First-principles data

Crystal & Space group & Case & Theory & Remark & Result \\
\hline
Mg3Pd3In & R-3m & - & r²SCAN & - & electrons per atom (filled shells, Pd 4d) 9.6; band centre from the Fermi level (filled shells, Pd 4d) -3.48 eV; electrons per atom (filled shells, In 5s) 1.3; band centre from the Fermi level (filled shells, In 5s) -6.42 eV; electrons per atom (filled shells, In 5p) 2.8; band centre from the Fermi level (filled shells, In 5p) -3.10 eV \\
Zn$_{5}$CuPt$_{2}$ & I4/mmm, no. 139 & - & r²SCAN & - & interband ε2 (0.5 eV) 23; interband ε2 (0.75 eV) 20; interband ε2 (1 eV) 22; interband ε2 (1.25 eV) 24; interband ε2 (1.5 eV) 29; interband ε2 (2 eV) 9.5 \\
MgO & - & $\mathrm{F_{i}}$ migration, singly negative & r²SCAN & this method missed its lab check & migration barrier (in all three dimensions) 0.83 eV \\
Sr$_{4}$GeBi & C2/c, no. 15 & - & r²SCAN & - & states at Fermi level with spin-orbit coupling 0.19 per eV per atom \\
AlIn$_{3}$Au$_{4}$Sr$_{2}$ & P$\bar{4}$m2, no. 115 & - & r²SCAN & - & states at the Fermi level 0.42 per eV per atom \\
SnAl$_{4}$Zn$_{3}$Ca$_{2}$ & P$\bar{4}$m2, no. 115 & - & r²SCAN & - & nearest neighbours (Zn–Al) 2.47 Å; nearest neighbours (Al–Sn) 2.72 Å; nearest neighbours (Ca–Zn) 3.21 Å \\
Fm-3m Ca(111) on Pm-3m AuZn(111), fit 3 & - & - & r2SCAN+rVV10 & - & work of separation 2.62 J/m²; shortest distance across 2.84 Å; contact potential -1.48 eV \\
Bi$_{3}$SbSe$_{6}$ & P2$_{1}$/m, no. 11 & - & r2SCAN + SOC & The undoped crystal's own electrons and holes change the coefficient by 10 μV/K or more up to 10¹⁸ per cm³ at 600 K and up to 10¹⁹ at 900 K, and the second set's often at heavier doping and lower temperature too. Those values, of which some even have their sign reversed, hang on the gap, and on giving electrons and holes the same relaxation time. r2SCAN usually makes a gap too narrow. HSE06 gives these bands a gap of 0.86 eV & undoped conductivity over relaxation time (600 K) 0.015 ×10¹⁸ per Ω m s; undoped conductivity over relaxation time (900 K) 0.19 ×10¹⁸ per Ω m s \\
Ta2Pt3Te2 & P21/m & - & the learned potential PET-MAD, at its own relaxed structure and not DFT's & - & volume in a learned potential, at its own relaxed structure 20.97 Å³ per atom; formation energy in a learned potential, at its own relaxed structures -0.502 eV per atom; energy above rivals in a learned potential, at its own relaxed structures 139 meV per atom \\
AlRu$_{2}$Y$_{2}$ & Immm, no. 71 & - & r2SCAN+DMFT at 600 K with a fixed double counting & - & magnetic ions' share of the states at the poorer edge of the gap by DMFT, taken as 0 if there is no gap or a wide band sets it 0.00 % \\
AlCo$_{2}$Pr$_{2}$ & Immm, no. 71 & - & r²SCAN & - & energy of formation -0.1 eV/atom \\
BaSr2Pd & Cmcm & - & MACE-MPA-0 (machine-learned potential) & - & bulk modulus 20 GPa \\
V$_{3}$SiN & Cmcm, no. 63 & - & r²SCAN & metallic, and in good metals electrons carry most of the heat & bulk over shear modulus 1.98; longitudinal sound speed 8.30 km/s; transverse sound speed 4.56 km/s; mean sound speed 5.09 km/s; Debye temperature 676 K; minimum lattice thermal conductivity 1.9 W/(m K) \\
BiCu$_{2}$LaO$_{2}$Se$_{2}$ & P4mm, no. 99 & - & AM05 & doubtful: the gap is so narrow that the bands may be inverted & mean electron mass 0.17 m_e \\
Ti2TaCu & P4/mmm & - & r²SCAN & - & energy of formation 0.0 eV/atom \\
tin(100)/titanium diantimonide (110) stack & - & - & r2SCAN+rVV10 & - & work of separation 1.60 J/m²; shortest distance across 2.91 Å; contact potential -0.671 eV \\